r2SCAN+rVV10 run on RbCeCuBr6 (P-1) finished: density of states at the Fermi level = 1.06 per eV per atom
r2SCAN+rVV10 shifted to the HSE06 gap run on CuIn4AlSe8 (P-42m, tetragonal) finished: computed absorption edge offset above E_g = 0.04 eV, absorption threshold for vertical transitions at α = 10 μm⁻¹ = 2.55 eV, coefficient of direct absorption for 589 nm light = 5.4 per μm, limiting efficiency of a 0.5-micrometre-thick solar cell based on the direct absorption spectrum = 31.1 %
r2SCAN+rVV10 run on C7H16F3NO3S (P-1, triclinic) finished: average Bader volume per C atom = 8.1 Å3, average Bader volume per H atom = 6.3 Å3, average Bader volume per O atom = 18.4 Å3, average Bader volume per N atom = 10.0 Å3, average Bader volume per S atom = 4.8 Å3, average Bader volume per F atom = 15.4 Å3
r2SCAN with HSE06 band edges run on orthorhombic MgB12C2, N substituting for C (N_C) finished: emission bandwidth at 300 K for hole capture by a center of charge 0 = 0.43 eV